| Compound | Space group | Method | Remark | Result | measured |
|---|---|---|---|---|---|
| hexagonal InAu2Sb | P-6m2 | PET-MAD-S 1.6 (machine-learned potential) | without LO-TO splitting | highest zone-center phonon frequency 160 cm⁻¹ | - |
| orthorhombic V2O5 | Cmcm | r²SCAN+rVV10 | - | density 3.15 g/cm³; energy above competing phases 75 meV/atom; cohesive energy 5.87 eV/atom | V2O5 (Pmmn): cohesive energy = 5.6292 eV per atom (0 K); V2O5 (orthorhombic, Pmmn): density = 3.35 g/cm³ (theoretical density) |